DFT results

Hf3NiC (Cmcm, No. 63) | DFT-r2SCAN | shear modulus: 90 GPa | Young's modulus: 228 GPa
BaAu3Cu2 (P6/mmm, No. 191) | DFT-r2SCAN | bulk modulus: 90 GPa
TmVO3 (Pnma) | DFT-r2SCAN | shear modulus: 96 GPa | Young's modulus: 249 GPa
Na2Mn3Cl8 (C2/m, No. 12) | r2SCAN+U | energy above hull: 6 meV/atom | density: 2.60 g/cm³
TiTaO4 (P21/c) | DFT-r2SCAN | volume: 11.2 Å³/atom
SrCdIn (C2/m, No. 12) | DFT-r2SCAN | volume: 29.3 Å³/atom
SrMgOsO6 (P312) | DFT-r2SCAN | distance to the next valence band: 0.03 eV
Mn2Fe3Al4 (P-3m1, No. 164), under 8 GPa pressure | DFT-PBEsol | density of states within about 0.2 eV of the Fermi level: 0.845 states/eV per atom | spin polarisation near the Fermi level: -25.52 % | largest spin moment on one atom: 1.578 μB